compound; space group; functional; result
bcc Au; -; CHGNet 0.3.0 (machine-learned potential); "unit cell volume 36.36 Å³; number of atoms in the cell 2; volume per atom 18.18 Å³"
tetragonal BiOI; P4/nmm, No. 129; rVV10; unit cell volume (6 atoms) 153.4 Å³
Zr3Pd4In2; P-3m1; MACE-MPA-0 (machine-learned potential); unit cell volume (Z = 1) 168.6 Å³
TiLi2K2S4; P1, No. 1; MACE-MPA-0+D3(BJ) (machine-learned potential); "unit cell volume 413.7 Å³; number of atoms in the cell 18"
Cu3BaH5; I4/mcm, No. 140; r²SCAN; "unit cell volume (Z = 4) 450.4 Å³; volume per atom 12.51 Å³"
VCrO3; R32, No. 155; r²SCAN+U; "unit cell volume (hexagonal axes) 298.2 Å³; number of formula units Z 6"
BiSn2F; P21/m, No. 11; r²SCAN+rVV10; "unit cell volume 216.6 Å³; number of atoms in the cell 8; volume per atom 27.08 Å³"
LiOH·H2O; P2, No. 3; r²SCAN+D4; unit cell volume (6 atoms) 40.02 Å³
TeCr3O8; Pm; PET-OMat-S (machine-learned potential); "unit cell volume 142.1 Å³; number of atoms in the cell 12"
AuRb4I2Cl; P2/m, No. 10; r²SCAN; "unit cell volume 357.0 Å³; number of atoms in the cell 8"
Mo8ZrSc7Ba16O48; I4/mmm, No. 139; r²SCAN+U; "unit cell volume (Z = 2) 2214 Å³; volume per atom 13.84 Å³"
BiMgKH6; P3m1, No. 156; WC; "unit cell volume 131.5 Å³; number of atoms in the cell 9"